Task: estimate the DFT (r2SCAN) result for Rh3Ti2Zr (space group P4/mmm).
Answer: spectral position of the reflectivity minimum 460 nm and reflectivity at the dip 45 %

Task: estimate the DFT (r2SCAN) result for AgScZn11 (space group C2/m).
Answer: spectral position of the reflectivity minimum 560 nm and reflectivity at the dip 60 %

Q: What does DFT (r2SCAN) give for Ir2NTa4 (space group Fd-3m)?
A: The spectral position of the reflectivity minimum is 400 nm and the reflectivity at the dip is 42 %.

Task: estimate the DFT (r2SCAN) result for CuHf2Zn16 (space group R3m).
Answer: spectral position of the reflectivity minimum 690 nm and reflectivity at the dip 54 %

Q: What does DFT (r2SCAN) give for B14MgY (space group Imma)?
A: The spectral position of the reflectivity minimum is 610 nm and the reflectivity at the dip is 22 %.

Task: estimate the DFT (r2SCAN) result for CuRu2Zr3 (space group P4/mmm).
Answer: spectral position of the reflectivity minimum 410 nm and reflectivity at the dip 42 %

Q: What does DFT (r2SCAN) give for Sc3Ir3Ge2Si (space group P-62m)?
A: The spectral position of the reflectivity minimum is 500 nm and the reflectivity at the dip is 39 %.

Q: What does DFT (r2SCAN) give for B4CaTa (space group P6/mmm)?
A: The spectral position of the reflectivity minimum is 450 nm and the reflectivity at the dip is 38 %.

Q: What does DFT (r2SCAN) give for RuTc3 (space group P63/mmc)?
A: The spectral position of the reflectivity minimum is 570 nm and the reflectivity at the dip is 60 %.

Q: What does DFT (r2SCAN) give for AcAg2Ge2 (space group I4/mmm)?
A: The spectral position of the reflectivity minimum is 570 nm and the reflectivity at the dip is 43 %.

Task: estimate the DFT (r2SCAN) result for Ge3RuSr (space group I4mm).
Answer: spectral position of the reflectivity minimum 440 nm and reflectivity at the dip 42 %

Task: estimate the DFT (r2SCAN) result for Hf3MgN4 (space group Pm-3m).
Answer: spectral position of the reflectivity minimum 420 nm and reflectivity at the dip 2 %